In4Ga2AsP3Sb2 [P1] by r²SCAN → volume of the conventional unit cell (Z = 1) 324.1 Å³, volume per atom 27.01 Å³
Pt₂SSe [P4̄m2] by GAM → volume of the conventional unit cell (4 atoms) 82.90 Å³